formula & space group & functional & lifetime of electrons at 2 eV by G0W0 from PBEsol [fs] & inelastic mean free path of electrons at 2 eV by G0W0 from PBEsol [nm] & inelastic mean free path of electrons at 5 eV by G0W0 from PBEsol [nm] & lifetime of holes at 2 eV by G0W0 from PBEsol [fs] & inelastic mean free path of holes at 2 eV by G0W0 from PBEsol [nm] & ratio of majority to minority electrons' paths at 2 eV by G0W0 from PBEsol \\
\hline
MnNiAs & Pnma & G0W0 from PBEsol & 2.0 & 0.4 & 0.9 & 4.5 & 0.4 & 8.8 \\